Calculated properties

| Crystal | Symmetry | Functional | Result |
|---|---|---|---|
| Li6Si2O7 | #113 | DFT-r2SCAN | ε_∞ 2.56; ionic part of the relative permittivity 5.07; index of refraction 1.60; birefringence Δn 0.007; sub-gap reflectivity R 0.053; electronic polarizability 11.7 Å³ per formula unit |
| TbBi2O4I | P4/mmm | DFT-HSE06 | ε_∞ 5.69; index of refraction 2.39; birefringence Δn 0.185; sub-gap reflectivity R 0.167; electronic polarizability 21.6 Å³ per formula unit |